hexagonal HgO, Be_Hg, 16.7% Be substitution by DD-r2SCANH → computed widest band gap in the vicinity of the Fermi level 2.929 eV, computed electronic gap between occupied and empty levels 2.929 eV; vs measured: undoped HgO (montroydite, Pnma): band gap 1.9 eV
F3 Y1 (#165) by MGGAC → computed widest band gap in the vicinity of the Fermi level 8.787 eV, computed electronic gap between occupied and empty levels 8.787 eV
tetragonal zircon BiVO4 (I41/amd), W substituting for V, 1 in 6 by B1WC → computed widest band gap in the vicinity of the Fermi level 2.915 eV, computed electronic gap between occupied and empty levels 0.000 eV, total spin magnetic moment of the cell 1 μ_B, max. atomic spin moment ms 0.431 μ_B
RbCu2Br3 (Cmcm), neutral Cu vacancy, 24-atom cell by PBEsol → computed widest band gap in the vicinity of the Fermi level 2.026 eV, computed electronic gap between occupied and empty levels 0.000 eV
Hg1 Pb2 Sr4 (#166), Lu_Sr (7-fold site), 1-in-16 replacement by PBE0 (remark: doubtful) → computed widest band gap in the vicinity of the Fermi level 0.775 eV, computed electronic gap between occupied and empty levels 0.775 eV, total spin magnetic moment of the cell 1 μ_B
Cr1 P1 Se4 (#2) by HISS → computed widest band gap in the vicinity of the Fermi level 1.662 eV, computed electronic gap between occupied and empty levels 1.662 eV, max. atomic spin moment ms 3.227 μ_B
SrGd2Al2O7 (I4/mmm) by DD-PBE0 → computed widest band gap in the vicinity of the Fermi level 5.666 eV, computed electronic gap between occupied and empty levels 5.666 eV, max. atomic spin moment ms 6.922 μ_B
Al3 In2 P1 Sb4 (#44) by r2SCAN+D3(BJ) → computed widest band gap in the vicinity of the Fermi level 0.712 eV, computed electronic gap between occupied and empty levels 0.712 eV
Mn1 O6 Sc2 Ti1 (#146), Bi_Ti, 1-in-4 replacement by WC → computed widest band gap in the vicinity of the Fermi level 1.070 eV, computed electronic gap between occupied and empty levels 0.070 eV
Cd1 O6 Sn3 Zn2 (#8), F_i (q = 0), periodic cell with 24 atoms by rVV10 → computed widest band gap in the vicinity of the Fermi level 1.092 eV, computed electronic gap between occupied and empty levels 0.000 eV
C9 Li5 O10 P1 (#8), dopants far apart by HSE06 → computed widest band gap in the vicinity of the Fermi level 2.792 eV, computed electronic gap between occupied and empty levels 2.792 eV, binding energy Eb of the defect pair (negative for attraction) -2.606 eV
Cd2 Mg2 S3 Se1 (#8) by TPSSh → computed widest band gap in the vicinity of the Fermi level 2.652 eV, computed electronic gap between occupied and empty levels 2.652 eV
Na2 Sn1 Te4 Zn1 (#82) by HSE06 → computed widest band gap in the vicinity of the Fermi level 2.023 eV, computed electronic gap between occupied and empty levels 2.023 eV
Mg5 O7 Zn2 (#71) by HSE06 → computed widest band gap in the vicinity of the Fermi level 4.852 eV, computed electronic gap between occupied and empty levels 4.852 eV
KAl2NbO6 (C2/c) by AM05 → computed widest band gap in the vicinity of the Fermi level 4.181 eV, computed electronic gap between occupied and empty levels 4.181 eV
Nb1 O14 Ta1 Y6 (#12), V_O (q = 0) (site 1 of 5), periodic cell with 44 atoms by DD-PBE0 → computed widest band gap in the vicinity of the Fermi level 2.739 eV, computed electronic gap between occupied and empty levels 2.452 eV